DFT results

| formula | symmetry | system | method | remark | result |
|---|---|---|---|---|---|
| InAl5As3P3 | P3m1 | -1.5% uniaxial strain along [11-20] | PBEsol | - | computed band-gap energy 0.38 eV |
| monoclinic lithium cobalt(II) phosphate | C2/c, No. 15 | at 600 kelvin | r2SCAN+U | - | median mean free path of heat-carrying phonons 10 nm; median group velocity of heat-carrying phonons 3.6 km s⁻¹; median τ of heat-carrying phonons 2.6 ps |
| Ti3Co2Cu3 | P-62m | - | MACE-MPA-0 (machine-learned potential) | - | G_Hill 51.77 GPa; E_Hill 136.8 GPa; elastic stiffness constant C11 212.9 GPa; elastic stiffness constant C12 93.35 GPa; elastic stiffness constant C13 96.97 GPa; elastic stiffness constant C33 160.1 GPa |
| tetragonal NiCuGa₂ | I4̄m2, No. 119 | - | PBEsol | without LO-TO splitting | ω_max(Γ) 233 1/cm |
| monoclinic Ge₃AsP₂ | C2/m, No. 12 | - | r2SCAN+rVV10 | - | elastic constant C11 42.3 GPa; elastic constant C12 30.5 GPa; elastic constant C13 17.3 GPa; elastic constant C22 152 GPa; elastic constant C23 13.1 GPa; elastic constant C33 98.8 GPa |
| rhombohedral PbAl₄Sb₄S | R3m, No. 160 | - | TASK | - | conduction-band effective mass 0.53 mₑ |
| tetragonal GdAgS₂ | P4₁2₁2, No. 92 | gadolinium-155 Mössbauer spectra | r2SCAN | - | Gd IS (vs. SmPd₃ source) 0.53 mm/s; Gd quadrupole coupling constant -1.06 mm/s; V_zz at the Gd nucleus -2.40 ×10²¹ V/m²; η_Q(Gd) 0.50 |
| bilayer with WTe₂ on top of PtSe₂ | - | - | r2SCAN+rVV10 | - | interface binding energy 16.1 meV Å⁻²; d_interlayer 3.69 Å; potential step due to the interface dipole -0.181 eV |
| tetragonal MgWRh₂ | P4/mmm, No. 123 | - | TM | - | electronic DOS in a window of about ±0.2 eV centered on the Fermi energy 0.596 states/eV per atom; mean carrier speed at the Fermi energy 5.640 10⁵ m/s |
| SrZnC | C2/m | - | r2SCAN | - | small-sphere absorption in water over the 400–700 nm range 49 μm²/μm³; small-sphere absorption in water over the 700–1350 nm range 8.0 μm²/μm³ |
| Li2Zr2Ir2SnGe | P-4m2 | - | r2SCAN | - | energy spacing of the two uppermost valence bands 0.00 eV |
| triclinic RbAg₂ReCl₈ | P1̄, No. 2 | - | r2SCAN+rVV10 | - | density of states at the Fermi level with spin-orbit coupling 0.25 per eV per atom |
| tetragonal ScCo₄Ga₃ | P4/mmm, No. 123 | - | r2SCAN | - | number of electrons in occupied 3d states per Sc atom 2.0; occupied Sc 3d band center relative to the Fermi level -2.31 eV; number of electrons in occupied 3d states per Co atom 8.0; occupied Co 3d band center relative to the Fermi level -1.74 eV; number of electrons in occupied 4s states per Ga atom 1.1; occupied Ga 4s band center relative to the Fermi level -7.36 eV |
| monoclinic La₆SbP₂S₃ | C2/m, No. 12 | - | r2SCAN+rVV10 | - | ε_2^inter(3 eV) 5.7; ε_2^inter(5 eV) 6.7 |
| tetragonal BaMgBiF | P4/nmm, No. 129 | (001) in-plane biaxial strain of +1% | r2SCAN | - | total (electronic + ionic) dielectric constant 16.0 |
| ZrFeGa | P-62m | - | r2SCAN | - | electronic DOS in a window of about ±0.2 eV centered on the Fermi energy 0.823 states/eV per atom |
| orthorhombic Ag₂AuZn₄ | Cmmm, No. 65 | - | r2SCAN | - | small-sphere absorption in water over the 400–700 nm range 19 μm²/μm³; small-sphere absorption in water over the 700–1350 nm range 2.5 μm²/μm³ |
| monoclinic MgPdGa₆ | C2/m, No. 12 | - | r2SCAN | - | minimum palladium–gallium bond distance d_min 2.57 Å; NN Ga–Ga separation 2.58 Å; minimum magnesium–palladium bond distance d_min 2.78 Å |
| Li6O(PO4)Cl | F-43m | - | r2SCAN shifted to the HSE06 gap | - | photon energy at which the direct absorption coefficient reaches 10 μm⁻¹ 8.33 eV; direct absorption coefficient at 589 nm 0.00 per μm; η_max of an ideal 0.5 μm thick solar cell (direct transitions only) 0.0 % |
| MgCd2CuO4 | R3m | - | PET-OMat-S (machine-learned potential) | - | K_0 99 GPa |
| monoclinic CsPbVO₄ | P2₁/m, No. 11 | - | r2SCAN | without LO-TO splitting | ω_max(Γ) 878 1/cm |
| rhombohedral Sr₃SbO₆ | R3̄, No. 148 | - | HSE06 | - | magnitude of the largest O magnetic moment within atomic spheres 0.16 Bohr magnetons |
| rhombohedral RbLaNb₆Cl₁₈ | R3, No. 146 | - | r2SCAN+rVV10 | - | unsigned quadrupole coupling constant (QCC) of La 5.77 MHz; maximum lanthanum nuclear quadrupole resonance (NQR) frequency 1.24 MHz |
| NaCl(100)/BaSiO₃(001) heterostructure | - | - | r2SCAN+rVV10 with HSE06 band edges | - | VBM of the film relative to the substrate -0.698 eV; CBM of the film relative to the substrate -0.472 eV |